Computed values

| Compound | Symmetry | Theory | Average Bader charge of Mn [e] | Average Bader charge of As [e] | Average Bader charge of F [e] |
|---|---|---|---|---|---|
| Mn(AsF6)2 | P-1 | r2SCAN+U+rVV10 | 1.72 | 3.26 | -0.69 |